Simulation summary

DFT (r2SCAN) run on LaIr₂Ge₂ [I4/mmm, #139] finished: reflectance at a wavelength of 450 nm = 45 %, reflectance at a wavelength of 550 nm = 43 %, reflectance at a wavelength of 633 nm = 45 %, reflectance at a wavelength of 650 nm = 45 %
DFT (r2SCAN) run on NbCoRu [P6₃/mmc, #194] finished: reflectance at a wavelength of 450 nm = 58 %, reflectance at a wavelength of 550 nm = 62 %, reflectance at a wavelength of 633 nm = 62 %, reflectance at a wavelength of 650 nm = 62 %
DFT (r2SCAN) run on La₂ScPt₃Al₄ [P4̄m2, #115] finished: reflectance at a wavelength of 450 nm = 46 %, reflectance at a wavelength of 550 nm = 54 %, reflectance at a wavelength of 633 nm = 57 %, reflectance at a wavelength of 650 nm = 58 %
r2SCAN+rVV10 run on SrMgSb₂ [Pnma, #62] finished: reflectance at a wavelength of 450 nm = 35 %, reflectance at a wavelength of 550 nm = 33 %, reflectance at a wavelength of 633 nm = 38 %, reflectance at a wavelength of 650 nm = 40 %
DFT (r2SCAN) run on V₂Ir₉Cu [P4/mmm, #123] finished: reflectance at a wavelength of 450 nm = 72 %, reflectance at a wavelength of 550 nm = 72 %, reflectance at a wavelength of 633 nm = 72 %, reflectance at a wavelength of 650 nm = 72 %
DFT (r2SCAN) run on BaMg₂Ag₂ [I4/mmm, #139] finished: reflectance at a wavelength of 450 nm = 73 %, reflectance at a wavelength of 550 nm = 72 %, reflectance at a wavelength of 633 nm = 74 %, reflectance at a wavelength of 650 nm = 73 %
DFT (r2SCAN) run on La₄Ni₃Si [Pmm2, #25] finished: reflectance at a wavelength of 450 nm = 53 %, reflectance at a wavelength of 550 nm = 54 %, reflectance at a wavelength of 633 nm = 54 %, reflectance at a wavelength of 650 nm = 54 %
DFT (r2SCAN) run on Ni2RuPdAl4 [R-3m] finished: reflectance at a wavelength of 450 nm = 38 %, reflectance at a wavelength of 550 nm = 50 %, reflectance at a wavelength of 633 nm = 59 %, reflectance at a wavelength of 650 nm = 61 %
DFT (r2SCAN) run on SrMgAgIn₂ [Imm2, #44] finished: reflectance at a wavelength of 450 nm = 55 %, reflectance at a wavelength of 550 nm = 59 %, reflectance at a wavelength of 633 nm = 56 %, reflectance at a wavelength of 650 nm = 55 %
DFT (r2SCAN) run on YSc₂Ru [Immm, #71] finished: reflectance at a wavelength of 450 nm = 48 %, reflectance at a wavelength of 550 nm = 48 %, reflectance at a wavelength of 633 nm = 46 %, reflectance at a wavelength of 650 nm = 47 %
DFT (r2SCAN) run on TiPd₃In [C2/m, #12] finished: reflectance at a wavelength of 450 nm = 54 %, reflectance at a wavelength of 550 nm = 57 %, reflectance at a wavelength of 633 nm = 58 %, reflectance at a wavelength of 650 nm = 59 %
r2SCAN+rVV10 run on Pt₃Bi₄Te₂ [P31m, #157] finished: reflectance at a wavelength of 450 nm = 62 %, reflectance at a wavelength of 550 nm = 57 %, reflectance at a wavelength of 633 nm = 56 %, reflectance at a wavelength of 650 nm = 58 %
DFT (r2SCAN) run on MoPd₄Pt₃ [Pmmn, #59] finished: reflectance at a wavelength of 450 nm = 72 %, reflectance at a wavelength of 550 nm = 74 %, reflectance at a wavelength of 633 nm = 75 %, reflectance at a wavelength of 650 nm = 75 %
DFT (r2SCAN) run on Mo₂Pd₃Pt₂ [C2/m, #12] finished: reflectance at a wavelength of 450 nm = 65 %, reflectance at a wavelength of 550 nm = 66 %, reflectance at a wavelength of 633 nm = 66 %, reflectance at a wavelength of 650 nm = 67 %
DFT (r2SCAN) run on Hf₂NbVGe₂ [Immm, #71] finished: reflectance at a wavelength of 450 nm = 49 %, reflectance at a wavelength of 550 nm = 53 %, reflectance at a wavelength of 633 nm = 56 %, reflectance at a wavelength of 650 nm = 57 %
DFT (r2SCAN) run on CuMnCr₄S₈ [F4̄3m, #216] finished: reflectance at a wavelength of 450 nm = 34 %, reflectance at a wavelength of 550 nm = 33 %, reflectance at a wavelength of 633 nm = 33 %, reflectance at a wavelength of 650 nm = 33 %
DFT (r2SCAN) run on Mn₂VAl [P4/mmm, #123] finished: reflectance at a wavelength of 450 nm = 52 %, reflectance at a wavelength of 550 nm = 47 %, reflectance at a wavelength of 633 nm = 45 %, reflectance at a wavelength of 650 nm = 46 %
DFT (r2SCAN) run on Hf₄GaC₂As [P6̄m2, #187] finished: reflectance at a wavelength of 450 nm = 40 %, reflectance at a wavelength of 550 nm = 43 %, reflectance at a wavelength of 633 nm = 50 %, reflectance at a wavelength of 650 nm = 52 %
DFT (r2SCAN) run on RbZn₂F₆ [P3̄1m, #162] finished: reflectance at a wavelength of 450 nm = 6 %, reflectance at a wavelength of 550 nm = 24 %, reflectance at a wavelength of 633 nm = 11 %, reflectance at a wavelength of 650 nm = 14 %
DFT (r2SCAN) run on LaNi₄Sb₂ [P4₂/mnm, #136] finished: reflectance at a wavelength of 450 nm = 43 %, reflectance at a wavelength of 550 nm = 48 %, reflectance at a wavelength of 633 nm = 51 %, reflectance at a wavelength of 650 nm = 51 %
DFT (r2SCAN) run on BaMg₄Ag₂Au [R3̄m, #166] finished: reflectance at a wavelength of 450 nm = 71 %, reflectance at a wavelength of 550 nm = 70 %, reflectance at a wavelength of 633 nm = 72 %, reflectance at a wavelength of 650 nm = 71 %
r2SCAN+rVV10 run on Sn₂SbSe [P4/mmm, #123] finished: reflectance at a wavelength of 450 nm = 73 %, reflectance at a wavelength of 550 nm = 69 %, reflectance at a wavelength of 633 nm = 72 %, reflectance at a wavelength of 650 nm = 73 %
DFT (r2SCAN) run on TiFe₃C [Pm3̄m, #221] finished: reflectance at a wavelength of 450 nm = 55 %, reflectance at a wavelength of 550 nm = 53 %, reflectance at a wavelength of 633 nm = 53 %, reflectance at a wavelength of 650 nm = 54 %
DFT (r2SCAN) run on NbNi8 [I4/mmm] finished: reflectance at a wavelength of 450 nm = 66 %, reflectance at a wavelength of 550 nm = 65 %, reflectance at a wavelength of 633 nm = 67 %, reflectance at a wavelength of 650 nm = 67 %